First-principles data

At the r²SCAN+U shifted to the HSE06 gap level, rhombohedral CrTi3Sn2P6O24 [R3] shows a RI (long-wavelength limit) of 1.96, an ε_inf of 3.86, a 589 nm refractive index of 1.86, a birefringence in the long-wavelength limit of 0.305, a birefringence at 589 nm of 0.119 and a lowest photon energy with direct absorption coefficient α_dir ≥ 1 μm⁻¹ of 1.24 eV. At the DFT (r2SCAN) level, cubic Sc2MgO4 [Fd-3m] shows a volume of 11.9 Å³ per atom. According to r²SCAN + SOC, tetragonal Pd3TiLa2Sb4 [P-4m2] has a magnetocrystalline anisotropy K of -0.28 MJ/m³, a magnetocrystalline anisotropy (MCA) of -0.40 meV per magnetic atom and a magnetic polarization J (spin only) of 0.09 T. At the r²SCAN+rVV10 level, orthorhombic Sn2SrO3 [Pcca] (remark: without LO-TO splitting) shows a maximum zone-center phonon frequency (no LO-TO splitting) of 560 1/cm. According to DFT (r2SCAN), MnPd4In3 [P4/mmm] has a bandwidth of hyperbolic dispersion of 0.00 eV and an absorptive part ε_2 of the interband dielectric function averaged from 800 to 2500 nm of 8.3. At the r²SCAN+rVV10 with HSE06 band edges level, a S self-interstitial (S(i)) in GdFeO3-type barium zirconium sulfide (remark: further charges may be stable) shows a no-phonon line energy for hole trapping by the defect in charge state +1 of 1.02 eV and a reorganization energy for hole capture by the q = +1 defect of 0.89 eV. At the r²SCAN+D3(BJ)-ATM level, monoclinic C10H10I4N2Zn [P21/c] shows a volume of 15.9 Å³ per atom. At the DFT (r2SCAN) level, orthorhombic Al2Fe [Cmcm] shows an absorptive part ε_2 of the interband dielectric function averaged from 800 to 2500 nm of 18.